{"compound": "Hf2CuAl3", "space_group": "No. 166", "method": "r2SCAN", "cell volume (hexagonal axes, 18 atoms) [Å³]": 295.4}
{"compound": "KHf2N3", "space_group": "No. 164", "method": "mBEEF", "volume of the conventional unit cell (Z = 1) [Å³]": 82.30}
{"compound": "AgCuIn2Bi2", "space_group": "No. 22", "method": "optB88-vdW", "unit cell volume [Å³]": 586.1, "number of atoms in the cell": 24}
{"compound": "In3GaSb2As2", "space_group": "Amm2", "method": "HISS+SOC", "volume of the unit cell [Å³]": 497.2, "number of formula units Z": 2}
{"compound": "CuGaSiSe4", "space_group": "No. 82", "method": "HSE06", "conventional cell volume (14 atoms) [Å³]": 330.5}
{"compound": "MgCu2SnS4", "space_group": "I-42m", "method": "PBEsol", "cell volume V (16 atoms) [Å³]": 324.0, "volume per atom [Å³]": 20.25}
{"compound": "Nb2B3", "space_group": "No. 63", "method": "PET-OMat-S (machine-learned potential)", "unit cell volume [Å³]": 204.5, "number of atoms in the cell": 20, "volume per atom [Å³]": 10.23}
{"compound": "TaRu", "space_group": "No. 62", "method": "r2SCAN", "unit-cell volume (Z = 4) [Å³]": 127.6, "volume per atom [Å³]": 15.95}
{"compound": "Ti3CSb", "space_group": "No. 63", "method": "PBEsol", "volume of the conventional unit cell [Å³]": 297.8, "number of formula units Z": 4}
{"compound": "YHg", "space_group": "Pm-3m", "method": "PBEsol", "unit-cell volume [Å³]": 49.28, "number of atoms in the cell": 2}
{"compound": "Sc2Ni2Sn", "space_group": "P4/mbm", "method": "r2SCAN", "unit cell volume (10 atoms) [Å³]": 168.2}
{"compound": "CsCl-type LuHg", "method": "LDA", "unit cell volume (Z = 1) [Å³]": 44.76}
{"compound": "CuSiB6", "space_group": "No. 166", "method": "r2SCAN+rVV10", "unit cell volume (hexagonal axes, 48 atoms) [Å³]": 425.3}
{"compound": "CaTaCo5Ni5", "space_group": "No. 35", "method": "MACE-MPA-0 (machine-learned potential)", "unit cell volume [Å³]": 314.4, "number of formula units Z": 2, "volume per atom [Å³]": 13.10}
{"compound": "Li3VSe4", "space_group": "P-43m", "method": "r2SCAN", "unit-cell volume [Å³]": 232.8, "number of formula units Z": 1, "volume per atom [Å³]": 29.10}
{"compound": "Co2NiIn2", "space_group": "No. 160", "method": "HSE12", "cell volume V (hexagonal axes, Z = 3) [Å³]": 234.3}
{"compound": "Cs2HgPBr6", "space_group": "P4/mmm", "method": "r2SCAN", "conventional cell volume (Z = 1) [Å³]": 334.0}
{"compound": "Na2TaNbO6", "space_group": "R-3", "method": "MACE-MPA-0 (machine-learned potential)", "volume of the unit cell (hexagonal axes, 30 atoms) [Å³]": 369.3}
{"compound": "Pd3Cd", "space_group": "No. 166", "method": "optPBE-vdW", "unit cell volume (hexagonal axes, Z = 3) [Å³]": 198.6}
{"compound": "Na2BiSbSe4", "space_group": "No. 11", "method": "r2SCAN", "cell volume V (16 atoms) [Å³]": 424.5}
{"compound": "Sr2CuGa", "space_group": "No. 160", "method": "r2SCAN+rVV10", "conventional cell volume (hexagonal axes) [Å³]": 392.5, "number of formula units Z": 3}
{"compound": "CdCuZn2O4", "space_group": "No. 10", "method": "MACE-MPA-0 (machine-learned potential)", "volume of the unit cell (Z = 1) [Å³]": 89.18, "volume per atom [Å³]": 11.15}
{"compound": "YbNi2AsP", "space_group": "No. 42", "method": "PBEsol", "remark": "doubtful: it relaxed to a cell whose proportions differ from the given one's by over 8%", "conventional cell volume (20 atoms) [Å³]": 289.0}
{"compound": "NbCuNi", "space_group": "No. 28", "method": "PBEsol", "conventional cell volume (12 atoms) [Å³]": 155.1, "volume per atom [Å³]": 12.92}
{"compound": "Nb4P2O", "space_group": "No. 187", "method": "MS2", "conventional cell volume (Z = 1) [Å³]": 109.4}
{"compound": "Sc2GaN3", "space_group": "No. 139", "method": "SevenNet-l3i5 (machine-learned potential)", "volume of the conventional unit cell [Å³]": 132.8, "number of formula units Z": 2}
{"compound": "Ca2TiMnO6", "space_group": "No. 123", "method": "PET-OMat-S (machine-learned potential)", "remark": "not the ground state", "unit cell volume [Å³]": 113.7, "number of atoms in the cell": 10}
{"compound": "Cs3K3Pd2PtC6", "space_group": "C2", "method": "r2SCAN", "conventional cell volume [Å³]": 1599, "number of atoms in the cell": 60}
{"compound": "Ni9Al4Si12", "space_group": "F-43m", "method": "r2SCAN", "cell volume V (100 atoms) [Å³]": 1290, "volume per atom [Å³]": 12.90}
{"compound": "CdSc2O4", "space_group": "Fd-3m", "method": "PBE", "volume of the unit cell [Å³]": 751.1, "number of atoms in the cell": 56}
{"compound": "Sn2CSe6", "space_group": "No. 21", "method": "PBE", "volume of the unit cell (18 atoms) [Å³]": 632.0, "volume per atom [Å³]": 35.11}
{"compound": "TiAgAu", "space_group": "No. 107", "method": "HSE06", "volume of the conventional unit cell [Å³]": 102.6, "number of formula units Z": 2}